L21 AlCo₂Ta | r2SCAN | volume of the unit cell (Z = 4): 207.5 Å³
rhombohedral CrF₆Sr (space group R3̄m) | r2SCAN | unit cell volume (hexagonal axes, 24 atoms): 298.9 Å³ | volume per atom: 12.45 Å³
rhombohedral As₂B₅NP₂ (space group R3m) | GFN1-xTB (tight binding) | volume of the unit cell (hexagonal axes, 30 atoms): 337.4 Å³
orthorhombic La₂NNi (space group Cmcm) | r2SCAN | unit-cell volume: 327.4 Å³ | number of atoms in the cell: 16 | volume per atom: 20.46 Å³
orthorhombic LaLiP₂Pb (space group Pmmm) | PBEsol | unit cell volume (5 atoms): 106.3 Å³
Zr6CP5 (space group C2/m) | SevenNet-l3i5 (machine-learned potential) | cell volume V (Z = 2): 423.1 Å³ | volume per atom: 17.63 Å³
orthorhombic AsBiGaIn (space group Pmm2) | PBEsol | cell volume V (4 atoms): 119.3 Å³
orthorhombic Au₂S₄SnSr (space group I222) | PBEsol | cell volume V: 390.2 Å³ | number of formula units Z: 2 | volume per atom: 24.39 Å³
cubic Bi₂Pd (space group Fm3̄m) | optB88-vdW | cell volume: 328.2 Å³ | number of atoms in the cell: 12
rhombohedral Mo₂N (space group R3̄m) | r2SCAN | volume of the unit cell (hexagonal axes, 9 atoms): 107.6 Å³
rhombohedral Ir₃Te₈ (space group R3̄) | r2SCAN+rVV10 | volume of the conventional unit cell (hexagonal axes): 807.5 Å³ | number of formula units Z: 3
monoclinic Mg₄SSe₂Te (space group Pm) | PET-OMat-S+D3(BJ) (machine-learned potential) | unit-cell volume: 211.4 Å³ | number of formula units Z: 1
tetragonal Al₃Au₃Ni₂ (space group P4mm) | r2SCAN | unit cell volume (8 atoms): 116.3 Å³ | volume per atom: 14.54 Å³
cubic Cu₃FeS₄ (space group P4̄3m) | PBEsol | unit cell volume: 145.3 Å³ | number of formula units Z: 1
rhombohedral GaN₂Sc (space group R3m) | PET-OMat-S+D3(BJ) (machine-learned potential) | cell volume V (hexagonal axes): 155.7 Å³ | number of formula units Z: 3
orthorhombic Ge₂PtTi (space group Pmc2₁) | PET-OMAD-S (machine-learned potential) (remark: doubtful: it relaxed to a cell whose proportions differ from the given one's by over 8%) | cell volume: 128.7 Å³ | number of atoms in the cell: 8 | volume per atom: 16.09 Å³